compound; space group; method; cell volume V [Å³]; number of atoms in the cell
PtPd₃Se₈; C2/m, #12; r2SCAN+D3(BJ); 479.5; 24